{"compound": "La5Sb2Te(0 0 1)", "space_group": "P4/mmm, tetragonal", "method": "RPBE", "remark": "on the La side of (001), next to La", "E_a(N2(g) dissociative adsorption, RPBE) [eV]": 1.32}